Calculated properties

According to G0W0+BSE, InPS4 (I222, No. 23) has a lowest direct exciton binding energy of 0.790 eV and a n at 589 nm including e–h interaction of 2.295. In experiments on InPS4 (I-4), the refractive index is 2.4253 (at 508.6 nm, in the basal plane). At the HSE06+BSE level, scheelite-type BaMoO4 (I4_1/a, No. 88) (+3% [100] uniaxial strain) shows a lowest direct exciton binding energy of 2.023 eV, an energy of the first bright exciton of 3.953 eV and a n at 589 nm including e–h interaction of 1.937. At the HSE06+BSE level, TlSbF6 (C2/m, No. 12) (under biaxial strain of -0.5% in the (001) plane) shows a lowest direct exciton binding energy of 2.424 eV, an energy of the first bright exciton of 3.568 eV and a n at 589 nm including e–h interaction of 1.724. At the HSE06+BSE level, SrPbF6 (Fm-3m) shows a lowest direct exciton binding energy of 3.364 eV, an energy of the first bright exciton of 3.474 eV and a n at 589 nm including e–h interaction of 1.504. According to HSE06+BSE, MgZrSiO5 (Cc, No. 9) has a lowest direct exciton binding energy of 1.101 eV, an energy of the first bright exciton of 5.153 eV and a n at 589 nm including e–h interaction of 1.925. According to G0W0+BSE, BaHfAs2O8 (C2/m, No. 12) has a lowest direct exciton binding energy of 1.446 eV, an energy of the first bright exciton of 5.855 eV and a n at 589 nm including e–h interaction of 1.750. At the HSE06+BSE level, GeIF3 (Cmc2_1, No. 36) (under 3 GPa) shows a lowest direct exciton binding energy of 1.353 eV and a n at 589 nm including e–h interaction of 1.867. At the HSE06+BSE level, KCaClBr2 (Cmcm, No. 63) shows a lowest direct exciton binding energy of 0.922 eV, an energy of the first bright exciton of 5.178 eV and a n at 589 nm including e–h interaction of 1.888. At the HSE06+BSE level, Ca2Hf3O8 (C2/m) (+2.25% shear strain between [100] and [010]) shows a lowest direct exciton binding energy of 0.798 eV, an energy of the first bright exciton of 5.234 eV and a n at 589 nm including e–h interaction of 2.011. According to HSE06+BSE, N (Immm) (at 6 GPa) has a lowest direct exciton binding energy of 4.523 eV, an energy of the first bright exciton of 7.379 eV and a n at 589 nm including e–h interaction of 1.576. Experimentally, N2 (solid) at ambient pressure has a refractive index of 1.22 (at 488 nm, 60 K). According to HSE06+BSE, GaSF (Amm2, No. 38) has a lowest direct exciton binding energy of 0.692 eV, an energy of the first bright exciton of 3.322 eV and a n at 589 nm including e–h interaction of 2.185. According to HSE06+BSE, ZnGeF6 (P-31c, No. 163) has a lowest direct exciton binding energy of 1.477 eV and a n at 589 nm including e–h interaction of 1.566. According to HSE06+BSE, SbNO (I212121) has a lowest direct exciton binding energy of 0.709 eV and an energy of the first bright exciton of 2.208 eV. According to G0W0+BSE, CCl3F3Ge (C2/m, No. 12) (+1% [100] uniaxial strain) has a lowest direct exciton binding energy of 2.898 eV, an energy of the first bright exciton of 6.209 eV and a n at 589 nm including e–h interaction of 1.536. According to HSE06+BSE, Tl2SeCl4Br2 (I4/mmm, No. 139) (under biaxial strain of +3% in the (001) plane) has a lowest direct exciton binding energy of 0.898 eV. At the HSE06+BSE level, C2H8ClN5O (P-1, No. 2) (under 2 GPa) shows a lowest direct exciton binding energy of 1.514 eV, an energy of the first bright exciton of 4.351 eV and a n at 589 nm including e–h interaction of 1.811. According to HSE06+BSE, C4H6Te2 (Fdd2) has a lowest direct exciton binding energy of 1.280 eV and an energy of the first bright exciton of 2.756 eV. At the HSE06+BSE level, CrSCl (P3m1) (at 6 GPa) shows a lowest direct exciton binding energy of 0.781 eV and an energy of the first bright exciton of 2.486 eV. According to HSE06+BSE, Sn3AsO4F3 (P1, No. 1) (in the unit cell of Ge3AsO4F3) has a lowest direct exciton binding energy of 0.611 eV, an energy of the first bright exciton of 3.647 eV and a n at 589 nm including e–h interaction of 2.263. According to G0W0+BSE, CCl4 (I-42m, No. 121) has a lowest direct exciton binding energy of 3.076 eV, a reflectance (589 nm) of 4.926 % and a real refractive index (589 nm) of 1.571. According to G0W0+BSE, Sr2Ta2O7 (C2/m, No. 12) (in the unit cell of Sr2Bi2O7) has a lowest direct exciton binding energy of 1.629 eV, an energy of the first bright exciton of 5.021 eV and a n at 589 nm including e–h interaction of 1.786. At the HSE06+BSE level, KScS2 (R-3m, No. 166) shows a lowest direct exciton binding energy of 0.547 eV, an energy of the first bright exciton of 3.052 eV and a n at 589 nm including e–h interaction of 2.627. At the HSE06+BSE level, C5H5FBrN (P2_1/m, No. 11) (under 3 GPa) shows a lowest direct exciton binding energy of 0.781 eV, an energy of the first bright exciton of 2.758 eV and a n at 589 nm including e–h interaction of 2.103. According to HSE06+BSE, α-KrF2 (I4/mmm) has a lowest direct exciton binding energy of 4.520 eV and an energy of the first bright exciton of 4.309 eV.